Calculated properties

r2SCAN+U run on wolframite-type ReMnO4 finished: conventional cell volume = 137.0 Å³, number of atoms in the cell = 12
HSEsol run on Mg26LiSe26At (space group F-43m, #216) finished: unit cell volume = 5648 Å³, number of atoms in the cell = 216